| Crystal | Symmetry | Method | Result |
|---|---|---|---|
| Y₂C electride | R3̄m, #166 | PBEsol | unit-cell volume (hexagonal axes) 200.6 Å³; number of formula units Z 3; volume per atom 22.29 Å³ |
| Al₄P₃As | P4̄m2, #115 | GFN1-xTB (tight binding) | volume of the conventional unit cell 171.7 Å³; number of atoms in the cell 8 |
| Ni₁₀Zn₃Si₃ | Amm2, #38 | MACE-MPA-0 (machine-learned potential) | unit cell volume 363.6 Å³; number of atoms in the cell 32 |
| MgGa2SnN4 | I-42m | HSE06 | cell volume V (16 atoms) 200.5 Å³ |
| BeZn₃Se₄ | R3m, #160 | r2SCAN | volume of the conventional unit cell (hexagonal axes) 512.7 Å³; number of atoms in the cell 24; volume per atom 21.36 Å³ |
| LaAl₂LuO₆ | P3m1, #156 | MACE-MPA-0 (machine-learned potential) | unit-cell volume (Z = 1) 128.4 Å³ |
| Au₄Cu₃Li | I4/mmm, #139 | HSE06 | unit cell volume 237.1 Å³; number of formula units Z 2 |
| Hf₃SiS₈ | C2/m, #12 | r2SCAN+rVV10 | conventional cell volume 1092 Å³; number of atoms in the cell 48 |
| Hf₂CoRh | P4/mmm, #123 | r2SCAN | volume of the conventional unit cell (4 atoms) 64.69 Å³; volume per atom 16.17 Å³ |
| Hf₂Ga | I4/mcm, #140 | r2SCAN | cell volume V 233.8 Å³; number of formula units Z 4 |
| Nb₃TeIBr₃Cl₃ | Cm, #8 | r2SCAN+rVV10 | unit-cell volume 594.7 Å³; number of atoms in the cell 22; volume per atom 27.03 Å³ |
| NiRu₇ | P6̄m2, #187 | MACE-MPA-0 (machine-learned potential) | unit cell volume (Z = 1) 108.2 Å³ |